Calculated properties

formula	space group	theory	net magnetic moment [μB per atom]
CsCuCl2	P1	r2SCAN+rVV10	0.00